Calculated properties

| Crystal | Symmetry | System | Theory | Result | experiment |
|---|---|---|---|---|---|
| Ca2CuSn | P4/mmm | - | r²SCAN | energy above hull 215 meV/atom; cohesive energy 3.19 eV/atom; states at Fermi level 0.44 per eV per atom; unenhanced Sommerfeld coefficient 4.12 mJ/(mol K²); density 4.37 g/cm³; formation energy with spin-orbit coupling -0.360 eV/atom | - |
| Ba3ScTe2O9 | P-3m1, #164 | - | r²SCAN | energy above hull 116 meV/atom; cohesive energy 5.10 eV/atom; states at Fermi level 0.12 per eV per atom; unenhanced Sommerfeld coefficient 4.2 mJ/(mol K²); density 6.34 g/cm³; formation energy with spin-orbit coupling -2.412 eV/atom | - |
| TaRh2Pt3 | Fddd, #70 | - | r²SCAN | energy above hull 67 meV/atom; cohesive energy 6.46 eV/atom; states at Fermi level 0.84 per eV per atom; unenhanced Sommerfeld coefficient 11.94 mJ/(mol K²); density 17.92 g/cm³; formation energy with spin-orbit coupling -0.477 eV/atom | - |
| LaCrO3 | Pnma | - | r2SCAN+U | isochoric heat capacity (50 K) 14.0 J/(mol K); isochoric heat capacity (100 K) 39.5 J/(mol K); isochoric heat capacity (200 K) 78.0 J/(mol K); isochoric heat capacity (298 K) 97.5 J/(mol K); isochoric heat capacity (600 K) 116.5 J/(mol K); isochoric heat capacity (1000 K) 121.5 J/(mol K) | heat capacity = 115.3 J/(mol K) (300 K) |
| La4C2F5 | Immm | - | r²SCAN | energy above hull 73 meV/atom; cohesive energy 6.01 eV/atom; states at Fermi level 0.21 per eV per atom; unenhanced Sommerfeld coefficient 5.4 mJ/(mol K²); density 5.47 g/cm³ | - |
| Co2MnIn | P4/mmm, #123 | - | r²SCAN | energy above hull 146 meV/atom; cohesive energy 3.74 eV/atom; states at Fermi level 0.57 per eV per atom; unenhanced Sommerfeld coefficient 5.40 mJ/(mol K²); density 8.85 g/cm³ | - |
| Ti2CrSi6 | C222, #21 | - | r²SCAN | energy above hull 62 meV/atom; cohesive energy 4.93 eV/atom; states at Fermi level 0.33 per eV per atom; unenhanced Sommerfeld coefficient 7.02 mJ/(mol K²); density 4.43 g/cm³ | - |
| W4Rh | R-3m, #166 | - | PBEsol+DMFT | electronic heat capacity coefficient γ 14.725 mJ/(mol K²) | - |
| SrRuO3 | Imma, #74 | - | PBEsol+DMFT | electronic heat capacity coefficient γ 38.540 mJ/(mol K²) | SrRuO3 (Pnma): Sommerfeld coefficient = 33 mJ/(mol K²) |
| YPt2B | P6222 | - | r²SCAN | specific heat at 300 K 0.181 J/(g K); electrons part of heat capacity 0.4 J/(mol K) | - |
| MgSc3Fe2 | P4/mmm, #123 | - | PBEsol+DMFT | electronic heat capacity coefficient γ 22.428 mJ/(mol K²) | - |
| Hf3Nb3Ru10B4 | Amm2, #38 | - | r²SCAN | energy above hull 0.0 meV/atom; cohesive energy 6.98 eV/atom; states at Fermi level 0.22 per eV per atom; unenhanced Sommerfeld coefficient 10.6 mJ/(mol K²); density 11.43 g/cm³; formation energy with spin-orbit coupling -0.671 eV/atom | - |
| Co7Al2 | P-3m1, #164 | - | PBEsol+DMFT | electronic heat capacity coefficient γ 226.98 mJ/(mol K²) | - |
| infinite-layer LaNiO2 | - | - | r2SCAN+U | energy above hull 230 meV/atom; states at Fermi level 0.11 per eV per atom; unenhanced Sommerfeld coefficient 1.00 mJ/(mol K²); density 7.19 g/cm³ | - |
| Ti4MoBi(100) slab | C2/m, #12 | 14.3 Å slab | PBEsol+DMFT | electronic heat capacity coefficient γ 19.950 mJ/(mol K²) | - |
| ScZrIrPt | F-43m, #216 | - | r²SCAN | energy above hull 112 meV/atom; cohesive energy 6.68 eV/atom; states at Fermi level 0.67 per eV per atom; unenhanced Sommerfeld coefficient 6.32 mJ/(mol K²); density 12.22 g/cm³; formation energy with spin-orbit coupling -1.032 eV/atom | - |